DFT results

1. YScAgAl (space group #216): DFT (r2SCAN) energy above hull 39 meV/atom, cohesive energy 4.01 eV/atom, states at Fermi level 0.59 per eV per atom, unenhanced Sommerfeld coefficient 5.52 mJ/(mol K²), density 5.06 g/cm³
2. NdCu6O8Cl (space group #225): DFT (r2SCAN) energy above hull 27 meV/atom, states at Fermi level 0.11 per eV per atom, unenhanced Sommerfeld coefficient 4.3 mJ/(mol K²), density 5.73 g/cm³, net moment without 4f moments 2 μB per formula unit
3. HfFeSi2 (space group #71): DFT (r2SCAN) energy above hull 2 meV/atom, cohesive energy 5.67 eV/atom, states at Fermi level 0.41 per eV per atom, unenhanced Sommerfeld coefficient 3.88 mJ/(mol K²), density 8.64 g/cm³, formation energy with spin-orbit coupling -0.578 eV/atom
4. Mg4Rh5In (space group #123): DFT (r2SCAN) energy above hull 19 meV/atom, cohesive energy 4.15 eV/atom, states at Fermi level 0.41 per eV per atom, unenhanced Sommerfeld coefficient 9.8 mJ/(mol K²), density 7.98 g/cm³
5. BaPdAl2 (space group #63): DFT (r2SCAN) energy above hull 0.0 meV/atom, cohesive energy 3.97 eV/atom, states at Fermi level 0.50 per eV per atom, unenhanced Sommerfeld coefficient 4.76 mJ/(mol K²), density 5.01 g/cm³
6. Sr2SnSbS5 (space group #36): r2SCAN+rVV10 energy above hull 92 meV/atom, cohesive energy 4.11 eV/atom, states at Fermi level 0.20 per eV per atom, unenhanced Sommerfeld coefficient 4.23 mJ/(mol K²), density 4.23 g/cm³, formation energy with spin-orbit coupling -1.271 eV/atom
7. PrCo2B2C (space group #139): DFT (r2SCAN) energy above hull 86 meV/atom, states at Fermi level 0.34 per eV per atom, unenhanced Sommerfeld coefficient 4.80 mJ/(mol K²), density 7.03 g/cm³, net moment without 4f moments 0.00 μB per formula unit
8. HfTa2Si (space group #63): DFT (r2SCAN) energy above hull 55 meV/atom, cohesive energy 7.24 eV/atom, states at Fermi level 0.54 per eV per atom, unenhanced Sommerfeld coefficient 5.12 mJ/(mol K²), density 13.21 g/cm³, formation energy with spin-orbit coupling -0.512 eV/atom
9. Zr2Pd2In (space group #127): DFT (r2SCAN) energy above hull 9 meV/atom, cohesive energy 5.11 eV/atom, states at Fermi level 0.54 per eV per atom, unenhanced Sommerfeld coefficient 6.30 mJ/(mol K²), density 8.77 g/cm³
10. Mn2AuGe2 (space group #51): DFT (r2SCAN) energy above hull 132 meV/atom, cohesive energy 3.60 eV/atom, states at Fermi level 0.37 per eV per atom, unenhanced Sommerfeld coefficient 4.35 mJ/(mol K²), density 9.19 g/cm³, formation energy with spin-orbit coupling -0.080 eV/atom
11. Th2OsI2 (space group #166): r2SCAN+rVV10 energy above hull 0.0 meV/atom, cohesive energy 5.86 eV/atom, states at Fermi level 0.22 per eV per atom, unenhanced Sommerfeld coefficient 2.65 mJ/(mol K²), density 9.06 g/cm³, formation energy with spin-orbit coupling -0.994 eV/atom
12. Ta6W5Al (space group #71): DFT (r2SCAN) energy above hull 36 meV/atom, cohesive energy 7.72 eV/atom, states at Fermi level 0.63 per eV per atom, unenhanced Sommerfeld coefficient 17.6 mJ/(mol K²), density 16.73 g/cm³, formation energy with spin-orbit coupling -0.125 eV/atom
13. Pd3AuGa4 (space group #146): DFT (r2SCAN) energy above hull 17 meV/atom, cohesive energy 3.92 eV/atom, states at Fermi level 0.17 per eV per atom, unenhanced Sommerfeld coefficient 3.20 mJ/(mol K²), density 10.85 g/cm³, formation energy with spin-orbit coupling -0.533 eV/atom
14. SrAg3Sn (space group #8): DFT (r2SCAN) energy above hull 97 meV/atom, cohesive energy 2.98 eV/atom, states at Fermi level 0.36 per eV per atom, unenhanced Sommerfeld coefficient 4.20 mJ/(mol K²), density 7.13 g/cm³, formation energy with spin-orbit coupling -0.249 eV/atom
15. HfRhIrCu (space group Pmmm): DFT (r2SCAN) energy above hull 25 meV/atom, cohesive energy 6.37 eV/atom, states at Fermi level 0.90 per eV per atom, unenhanced Sommerfeld coefficient 8.44 mJ/(mol K²), density 15.15 g/cm³, formation energy with spin-orbit coupling -0.665 eV/atom
16. MnNiZn (space group #44): DFT (r2SCAN) energy above hull 16 meV/atom, cohesive energy 3.34 eV/atom, states at Fermi level 0.33 per eV per atom, unenhanced Sommerfeld coefficient 2.31 mJ/(mol K²), density 7.82 g/cm³
17. MgPd2Pt4 (space group #12): DFT (r2SCAN) energy above hull 58 meV/atom, cohesive energy 4.99 eV/atom, states at Fermi level 1.10 per eV per atom, unenhanced Sommerfeld coefficient 18.20 mJ/(mol K²), density 15.88 g/cm³, formation energy with spin-orbit coupling -0.317 eV/atom
18. CaPdGa2Ge (space group #107): DFT (r2SCAN) energy above hull 0.0 meV/atom, cohesive energy 3.79 eV/atom, states at Fermi level 0.29 per eV per atom, unenhanced Sommerfeld coefficient 3.45 mJ/(mol K²), density 6.24 g/cm³
19. La3Ir2 (space group P-3m1): DFT (r2SCAN) energy above hull 33 meV/atom, cohesive energy 5.92 eV/atom, states at Fermi level 0.68 per eV per atom, unenhanced Sommerfeld coefficient 8.00 mJ/(mol K²), density 9.56 g/cm³, formation energy with spin-orbit coupling -0.677 eV/atom
20. Ag2Zn9Al (space group P4/mmm): DFT (r2SCAN) energy above hull 53 meV/atom, cohesive energy 1.86 eV/atom, states at Fermi level 0.27 per eV per atom, unenhanced Sommerfeld coefficient 7.6 mJ/(mol K²), density 7.75 g/cm³
21. Pd5PtCu6 (space group #65): DFT (r2SCAN) energy above hull 5 meV/atom, cohesive energy 4.26 eV/atom, states at Fermi level 0.67 per eV per atom, unenhanced Sommerfeld coefficient 19.0 mJ/(mol K²), density 11.57 g/cm³, formation energy with spin-orbit coupling -0.126 eV/atom
22. La2Pd4Cu3 (space group Cmce): DFT (r2SCAN) energy above hull 59 meV/atom, cohesive energy 4.53 eV/atom, states at Fermi level 0.38 per eV per atom, unenhanced Sommerfeld coefficient 8.10 mJ/(mol K²), density 9.19 g/cm³
23. rock-salt ZrC (space group #225): DFT (r2SCAN) energy above hull 0.0 meV/atom, cohesive energy 7.65 eV/atom, states at Fermi level 0.13 per eV per atom, unenhanced Sommerfeld coefficient 0.60 mJ/(mol K²), density 6.56 g/cm³ [lab value: cohesive energy = 7.86 eV per atom (NaCl-type), Sommerfeld coefficient = 0.75 mJ/(mol K²) (B1 (NaCl type)), density = 6.59 g/cm³ (B1 (NaCl))]
24. ZrCu2Zn (space group #225): DFT (r2SCAN) energy above hull 0.0 meV/atom, cohesive energy 3.99 eV/atom, states at Fermi level 0.31 per eV per atom, unenhanced Sommerfeld coefficient 2.92 mJ/(mol K²), density 8.06 g/cm³